DFT results

compound & space group & functional & colour CIELAB (L*) & colour CIELAB (a*) & colour CIELAB (b*) & colour CIELAB (C*) \\
\hline
SrNi2Ga9 & P6/mmm & r²SCAN & 86 & 0.00 & 1 & 1 \\